First-principles data

DFT (r2SCAN) predicts that orthorhombic NbGaGe [Cmcm] has an orbital-resolved DOS at EF for Nb 4d (eV⁻¹ per Nb atom) of 0.58, an orbital-resolved DOS at EF for Ga 4s (eV⁻¹ per Ga atom) of 0.004, an orbital-resolved DOS at EF for Ga 4p (eV⁻¹ per Ga atom) of 0.074, an orbital-resolved DOS at EF for Ge 4s (eV⁻¹ per Ge atom) of 0.007 and an orbital-resolved DOS at EF for Ge 4p (eV⁻¹ per Ge atom) of 0.047.